Simulation summary

Fr$_{2}$K$_{2}$OBr$_{2}$ [I4/mmm, tetragonal] by PBE0-1/3 -> unit cell volume (Z = 2) 524.6 Å³, volume per atom 37.47 Å³
AgAu$_{2}$Al [P6$_{3}$/mmc, hexagonal] by PET-OMat-S (machine-learned potential) -> unit cell volume (Z = 2) 146.9 Å³
Nb$_{2}$MnRu$_{3}$ [P4/mmm, tetragonal] by WC (remark: not the ground state) -> unit cell volume 89.12 Å³, number of atoms in the cell 6
Ge$_{3}$Si$_{3}$N$_{8}$ [R$\bar{3}$m, rhombohedral] by DFT (PBEsol) -> unit cell volume (hexagonal axes) 387.0 Å³, number of formula units Z 3, volume per atom 9.215 Å³
Ca$_{3}$ZrTi$_{2}$O$_{9}$ [P4/mmm, tetragonal] by MACE-MPA-0 (machine-learned potential) -> unit cell volume (Z = 1) 190.8 Å³
L12 YPd$_{3}$ by hybrid DFT (HSE06) -> unit cell volume 68.92 Å³, number of atoms in the cell 4, volume per atom 17.23 Å³
InAl2TiO6 [Pnnm] by r2SCAN+U -> unit cell volume (Z = 4) 522.4 Å³
V2RhC [R-3m] by PET-OMat-S (machine-learned potential) -> unit cell volume (hexagonal axes) 139.5 Å³, number of formula units Z 3
CoRuP [Pnma, orthorhombic] by r2SCAN+rVV10 -> unit cell volume 138.1 Å³, number of atoms in the cell 12, volume per atom 11.51 Å³
ZnCdP2O6 [R3] by PBE+D3(BJ) -> unit cell volume (hexagonal axes) 448.7 Å³, number of formula units Z 3
La$_{4}$Cd$_{3}$Ga [R$\bar{3}$m, rhombohedral] by PET-OMAD-S (machine-learned potential) -> unit cell volume (hexagonal axes) 672.5 Å³, number of atoms in the cell 24
hexagonal La(OH)3 [P63/m] by DFT (r2SCAN) -> unit cell volume (14 atoms) 142.8 Å³
ScHf$_{2}$B$_{5}$C [Amm2, orthorhombic] by DFT (r2SCAN) -> unit cell volume (Z = 2) 173.0 Å³
wurtzite mercury telluride by Stillinger-Weber (force field) -> unit cell volume (4 atoms) 134.8 Å³, volume per atom 33.70 Å³
BiInSe3 [R3m] by vdW-DF2 -> unit cell volume (hexagonal axes) 472.0 Å³, number of formula units Z 3
Tl2SnO3 [Pnma] by DFT (r2SCAN) -> unit cell volume (Z = 4) 526.1 Å³, volume per atom 21.92 Å³
GaAlInN$_{3}$ [P3m1, trigonal] by PET-MAD-S 1.6 (machine-learned potential) -> unit cell volume 60.26 Å³, number of formula units Z 1
Eu$_{2}$H$_{3}$Cl [P$\bar{3}$m1, trigonal] by DFT (PBEsol) -> unit cell volume 88.01 Å³, number of formula units Z 1, volume per atom 14.67 Å³
YNi$_{2}$Si$_{2}$ [I4/mmm, tetragonal] by MACE-MPA-0 (machine-learned potential) -> unit cell volume 152.2 Å³, number of formula units Z 2
ZrTiN$_{2}$O [C2/m, monoclinic] by DFT (PBEsol) -> unit cell volume 239.4 Å³, number of atoms in the cell 20
Na3TbHfO5 [P2/c] by DFT (r2SCAN) -> unit cell volume (80 atoms) 1036 Å³
In$_{6}$BiSb$_{2}$Se$_{3}$ [C2/m, monoclinic] by DFT (LDA) -> unit cell volume 616.8 Å³, number of formula units Z 2
Zn$_{8}$S$_{2}$Se$_{3}$Te$_{3}$ [Pm, monoclinic] by DFT (PBE) -> unit cell volume 397.8 Å³, number of formula units Z 1
CaPdSn$_{2}$ [Cmcm, orthorhombic] by DFT (r2SCAN) -> unit cell volume (16 atoms) 372.4 Å³, volume per atom 23.28 Å³